First-principles data

| Compound | Symmetry | Method | Elastic constant C33 [GPa] | Elastic constant C44 [GPa] | Poisson's ratio (Hill average) | Longitudinal speed of sound in a polycrystal [km/s] | Transverse speed of sound in a polycrystal [km/s] | Elastic Debye temperature [K] |
|---|---|---|---|---|---|---|---|---|
| CsK2Cl3 | #164 | DFT-r2SCAN | 25.83 | 14.01 | 0.283 | 3.382 | 1.860 | 189.3 |